r2SCAN+rVV10 run on Li2HgBi (Fm-3m) finished: degree of current spin polarization (negative when minority-spin dominated) = 0.00 %, root mean square Fermi velocity = 12.39 10⁵ m/s, smallest unscreened plasma frequency for any polarisation direction = 6.67 eV, resistivity–mean free path product = 13.9 10⁻¹⁶ Ω m², resistivity times electron mean free path along the axis where the product is smallest = 13.9 10⁻¹⁶ Ω m², highest ρλ among the transport axes = 13.9 10⁻¹⁶ Ω m²
r2SCAN run on hexagonal RhRu3 (#194) finished: degree of current spin polarization (negative when minority-spin dominated) = 0.00 %, smallest unscreened plasma frequency for any polarisation direction = 7.22 eV, ω_p (maximum over directions) = 8.04 eV, resistivity–mean free path product = 5.4 10⁻¹⁶ Ω m², resistivity times electron mean free path along the axis where the product is smallest = 4.5 10⁻¹⁶ Ω m², highest ρλ among the transport axes = 6.0 10⁻¹⁶ Ω m²
r2SCAN run on orthorhombic Al4Nb (#63) finished: degree of current spin polarization (negative when minority-spin dominated) = 0.00 %, smallest unscreened plasma frequency for any polarisation direction = 3.11 eV, ω_p (maximum over directions) = 3.93 eV, resistivity–mean free path product = 18.1 10⁻¹⁶ Ω m², resistivity times electron mean free path along the axis where the product is smallest = 14.9 10⁻¹⁶ Ω m², highest ρλ among the transport axes = 21.6 10⁻¹⁶ Ω m²
r2SCAN run on monoclinic AlCu5Si (#8) finished: degree of current spin polarization (negative when minority-spin dominated) = 0.00 %, smallest unscreened plasma frequency for any polarisation direction = 6.37 eV, ω_p (maximum over directions) = 7.29 eV, resistivity–mean free path product = 10.5 10⁻¹⁶ Ω m², resistivity times electron mean free path along the axis where the product is smallest = 9.8 10⁻¹⁶ Ω m², highest ρλ among the transport axes = 12.1 10⁻¹⁶ Ω m²